AgGaSeS [Cc, #9] / r2SCAN's bands fitted to HSE06's (with spin-orbit coupling) / E_CBM − E_VBM of the bands used (HSE06+SOC): 1.76 eV
TiAuIn [F-43m, #216], temperature: 600, bands: hse06, carriers: electrons, doping: 19 / r2SCAN's bands fitted to HSE06's (with spin-orbit coupling) / E_CBM − E_VBM of the bands used (HSE06+SOC): 0.67 eV
InI2 [Pnna, #52] / r2SCAN's bands fitted to HSE06's (with spin-orbit coupling) / E_CBM − E_VBM of the bands used (HSE06+SOC): 2.06 eV
AgScSe2 [P2_12_12_1, #19] / r2SCAN's bands fitted to HSE06's (with spin-orbit coupling) / E_CBM − E_VBM of the bands used (HSE06+SOC): 1.72 eV
InGaO3 [R-3, #148], temperature: 300, bands: hse06, carriers: electrons, doping: 19 / r2SCAN's bands fitted to HSE06's (with spin-orbit coupling) / E_CBM − E_VBM of the bands used (HSE06+SOC): 3.42 eV
BaBeSiSe4 [Ama2], temperature: 300, bands: hse06, carriers: holes, doping: 19 / r2SCAN's bands fitted to HSE06's (with spin-orbit coupling) / E_CBM − E_VBM of the bands used (HSE06+SOC): 2.91 eV
CsGaP2 [P2_12_12_1, #19] / r2SCAN's bands fitted to HSE06's (with spin-orbit coupling) / E_CBM − E_VBM of the bands used (HSE06+SOC): 2.46 eV
MgCN2 [R-3m, #166] / r2SCAN's bands fitted to HSE06's (with spin-orbit coupling) / E_CBM − E_VBM of the bands used (HSE06+SOC): 5.15 eV
Lu2TeS2 [Immm] / r2SCAN's bands fitted to HSE06's (with spin-orbit coupling) / E_CBM − E_VBM of the bands used (HSE06+SOC): 2.19 eV
ZnHfN2 [P3m1, #156] / r2SCAN's bands fitted to HSE06's (with spin-orbit coupling) / E_CBM − E_VBM of the bands used (HSE06+SOC): 3.31 eV
AsSe2 [P21], temperature: 600, bands: hse06, carriers: electrons, doping: 19 / r2SCAN's bands fitted to HSE06's (with spin-orbit coupling) / E_CBM − E_VBM of the bands used (HSE06+SOC): 1.34 eV